## K5AuBr4 in C2/m
PET-OMAD-S (machine-learned potential) results
unit cell volume: 708.7 Å³
number of atoms in the cell: 20

## triclinic KPH in P1, #1
SCAN results
unit cell volume (6 atoms): 150.5 Å³

## rhombohedral Hg₂TeSe in R3m, #160
r2SCAN+rVV10 results
unit cell volume (hexagonal axes): 382.1 Å³
number of formula units Z: 3

## cubic Cu₃N in Pm3̄m, #221
DFT-r2SCAN results
unit cell volume (Z = 1): 54.32 Å³

## orthorhombic Ti₂N₂O in Cmc2₁, #36
PBE+rVV10L results
volume of the unit cell (20 atoms): 330.5 Å³

## monoclinic Sn₄PbGeSi₂ in Cm, #8
DFT (LDA) results
unit-cell volume (Z = 2): 449.4 Å³

## brucite Mg(OH)2 in P-3m1
DFT-r2SCAN results
conventional cell volume: 40.15 Å³
number of atoms in the cell: 5

## orthorhombic ordered Sc₀.₆Ga₀.₄N in Immm, #71
PET-OMAD-S (machine-learned potential) results
cell volume V: 211.0 Å³
number of atoms in the cell: 20
volume per atom: 10.55 Å³

## rhombohedral RuCu₃Al₃ in R3m, #160
PET-MAD-S 1.6 (machine-learned potential) results
volume of the unit cell (hexagonal axes): 282.9 Å³
number of formula units Z: 3

## cubic Y₃FeIn in Pm3̄m, #221
PET-OMat-S (machine-learned potential) results
unit-cell volume: 136.3 Å³
number of atoms in the cell: 5

## hexagonal Zr₆IrBi₂ in P6̄2m, #189
TM results
unit cell volume (9 atoms): 200.1 Å³

## hexagonal Rb₂Ge₄O₉ in P6₃/m, #176
r2SCAN0 results
cell volume: 419.7 Å³
number of atoms in the cell: 30

## L12 TaAl₃
DFT-PBEsol results
unit cell volume (4 atoms): 62.49 Å³

## triclinic C₄H₆O₂Se₂ in P1̄, #2
rVV10 results
unit cell volume (28 atoms): 319.3 Å³

## monoclinic LiIn₂S₃I in Cm, #8
PET-OMAD-S (machine-learned potential) results
cell volume V (14 atoms): 371.4 Å³

## tetragonal CsKMgSe₂ in P4̄m2, #115
DFT-r2SCAN results
unit cell volume (5 atoms): 171.2 Å³

## Ga5As3Sb2 in Cm
DFT-PBE results
unit cell volume (20 atoms): 523.0 Å³
volume per atom: 26.15 Å³

## trigonal Mg₃Hg₃S₄Se₂ in P3m1, #156
vdW-DF3-opt2 results
volume of the conventional unit cell (12 atoms): 305.1 Å³

## AgBC4P4 in P-43m
TPSS results
cell volume V (Z = 1): 282.4 Å³

## trigonal MnAs₂O₆ in P3̄1m, #162
DFT-r2SCAN results
unit cell volume (9 atoms): 93.96 Å³

## Ta2CS2 in P63mc
r2SCAN+rVV10 results
cell volume: 159.8 Å³
number of atoms in the cell: 10

## orthorhombic TiGe₃O₈ in Immm, #71
SevenNet-0 (machine-learned potential) results
cell volume: 240.4 Å³
number of atoms in the cell: 24
volume per atom: 10.02 Å³

## IrMoO5 in Pmma
DFT-r2SCAN results
unit-cell volume (14 atoms): 159.6 Å³
volume per atom: 11.40 Å³

## tetragonal PrNi₅B₂ in P4/mmm, #123
DFT-r2SCAN results
unit cell volume: 104.2 Å³
number of formula units Z: 1